First-principles data

Calculations on trigonal LiInTe2 (space group P3m1, no. 156) with B3LYP yield a calculated band gap of 1.04 eV. Measurements on LiInTe2 (tetragonal, I-42d) find a band gap of 1.5 eV (direct).

With HSE06@PBE, we obtain for zincblende GaP (under biaxial strain of +0.8% in the (001) plane) a calculated band gap of 2.12 eV. When GaP (F-43m) is measured, the band gap is 2.25 eV (p-type).

With GGA-PBEsol, we obtain for a sheet of TeI (+0.75% biaxial strain in its plane) a calculated band gap of 0.77 eV.

With AM05, we obtain for tetragonal YPS4 (space group I-4, no. 82) a calculated band gap of 1.56 eV.